Simulation summary

At the DFT-r2SCAN level, Au3Zn2In2 [C2/m] shows a mean Bader charge (Au) of -0.78 e, a mean Bader charge (Zn) of 0.53 e and a mean Bader charge (In) of 0.63 e.
At the DFT-r2SCAN level, NiPtZn2 [Pmmn] shows a field gradient Vzz (Ni) of 0.41 ×10²¹ V/m², a field gradient's asymmetry (Ni) of 0.89, a quadrupole coupling size (Ni) of 1.63 MHz, a highest NQR line (Ni) of 0.914 MHz, a field gradient Vzz (Zn) of 0.81 ×10²¹ V/m² and a field gradient's asymmetry (Zn) of 0.08.
According to r2SCAN shifted to the HSE06 gap, Sr7TiN6 [Pbcn] has a refractive index at 589 nm (along a) of 2.58, a refractive index at 589 nm (along b) of 2.55 and a refractive index at 589 nm (along c) of 2.61.
According to r2SCAN+SOC, HgCdS2 [Pmn21] (remark: The undoped crystal's own electrons and holes change the coefficient by 10 μV/K or more up to 10¹⁸ per cm³ at 600 K and up to 10¹⁹ at 900 K, and the second set's often at heavier doping and lower temperature too. Those values, of which some even have their sign reversed, hang on the gap, and on giving electrons and holes the same relaxation time. r2SCAN usually makes a gap too narrow. HSE06 gives these bands a gap of 1.25 eV) has a undoped conductivity over relaxation time (a, 600 K) of 0.0082 ×10¹⁸ per Ω m s, a undoped conductivity over relaxation time (a, 900 K) of 0.12 ×10¹⁸ per Ω m s, a undoped conductivity over relaxation time (b, 600 K) of 0.0074 ×10¹⁸ per Ω m s, a undoped conductivity over relaxation time (b, 900 K) of 0.11 ×10¹⁸ per Ω m s, a undoped conductivity over relaxation time (c, 600 K) of 0.0076 ×10¹⁸ per Ω m s and a undoped conductivity over relaxation time (c, 900 K) of 0.12 ×10¹⁸ per Ω m s.